- KAs in Cmcm: PBEsol unit-cell volume (8 atoms) 249.0 Å³, volume per atom 31.12 Å³
- monoclinic palladium boride (Pd5B2) in C2/c: r²SCAN unit cell volume 347.8 Å³, number of formula units Z 4, volume per atom 12.42 Å³
- tetragonal magnesium iron zinc germanide (Mg2FeZnGe2) in P4/nmm: r²SCAN volume of the conventional unit cell (Z = 2) 205.4 Å³
- CaCo2SnO6 in R32: MACE-MPA-0 (machine-learned potential) conventional cell volume (hexagonal axes, Z = 3) 319.7 Å³
- tetragonal Hf-Mo-Al compound HfMoAl6 in P4/mmm: r²SCAN cell volume 126.6 Å³, number of formula units Z 1
- Nb5B8O2 in P-3m1: r²SCAN cell volume V 149.8 Å³, number of formula units Z 1
- tetragonal Ru2GeSn in P4/mmm: PET-OMat-S (machine-learned potential) cell volume 62.07 Å³, number of formula units Z 1
- ilmenite-type cadmium titanate: PBEsol cell volume V (hexagonal axes) 353.4 Å³, number of formula units Z 6
- orthorhombic Fe3Ni6Si3O16 in Pmm2: r²SCAN conventional cell volume (Z = 2) 543.2 Å³
- trigonal yttrium magnesium gallium silicide (YMgGaSi2) in P3m1: r²SCAN unit-cell volume 105.5 Å³, number of atoms in the cell 5
- rhombohedral PtB2SiO6 in R-3: AM05 volume of the unit cell (hexagonal axes, 30 atoms) 266.9 Å³, volume per atom 8.897 Å³
- K2GeAs2 in Ibam: HSE06 conventional cell volume (Z = 4) 624.1 Å³
- tetragonal Fe-Ni-Cu compound FeNiCu2 in P4mm: PET-OMat-S (machine-learned potential) volume of the conventional unit cell (Z = 1) 46.02 Å³, volume per atom 11.51 Å³
- tetragonal La-Zn-Ga compound LaZnGa3 in I-4m2: LDA unit-cell volume (Z = 2) 186.7 Å³, volume per atom 18.67 Å³
- hexagonal Er-V-Co-Sn compound ErV3Co3Sn6 in P6mm: r²SCAN unit cell volume (13 atoms) 228.0 Å³
- BaS2 in C2/c: LDA cell volume (12 atoms) 330.7 Å³